{"compound": "LaCoAl4", "space_group": "Pmma", "method": "r2SCAN meta-GGA", "isobaric heat capacity at 300 K [J/(mol K)]": 136.8, "specific heat capacity at 300 K [J/(g K)]": 0.448, "electronic part of the specific heat [J/(mol K)]": 1.2}
{"compound": "BiNiSe", "space_group": "P2_13", "method": "r2SCAN meta-GGA", "isobaric heat capacity at 300 K [J/(mol K)]": 74.4, "specific heat capacity at 300 K [J/(g K)]": 0.215, "electronic part of the specific heat [J/(mol K)]": 0.9}
{"compound": "α2-Ti3Al", "method": "r2SCAN meta-GGA", "isobaric heat capacity at 300 K [J/(mol K)]": 92.8, "specific heat capacity at 300 K [J/(g K)]": 0.543, "electronic part of the specific heat [J/(mol K)]": 2.0}
{"compound": "Nb5Ge3", "space_group": "I4/mcm", "method": "r2SCAN meta-GGA", "isobaric heat capacity at 300 K [J/(mol K)]": 191.2, "specific heat capacity at 300 K [J/(g K)]": 0.280, "electronic part of the specific heat [J/(mol K)]": 2.4}